{"formula": "Co2Ni3", "sg": "C2/m", "xc": "DFT-PBEsol", "total magnetic moment per formula unit [μB]": 5.20}
{"formula": "Bi2MnTe4", "sg": "R-3m", "xc": "rVV10", "remark": "in its own antiferromagnetic order", "magnetic moment [μB/formula unit]": 0.00}
{"formula": "K4YBi3S8", "sg": "R-3m", "xc": "r2SCAN+rVV10", "total spin moment [μB per formula unit]": 0.00}
{"formula": "Zr2Ti3Cu2", "sg": "R3m", "xc": "DFT (r2SCAN)", "total magnetic moment [μB/formula unit]": 0.00}
{"formula": "CuAs2O6", "sg": "P-1", "xc": "CAM-B3LYP", "remark": "another spin order may be lower", "magnetic moment [μB/formula unit]": 1.00}
{"formula": "Y5Pb3", "sg": "P63/mcm", "xc": "HSE06+D3", "total magnetic moment [μB per formula unit]": 0.00}
{"formula": "SrP2", "sg": "Pna21", "xc": "DFT (r2SCAN)", "total magnetic moment per formula unit [μB]": 0.00}
{"formula": "NaCuMnSe2", "sg": "P3m1", "xc": "DFT (r2SCAN)", "total spin moment [μB per formula unit]": 0.00}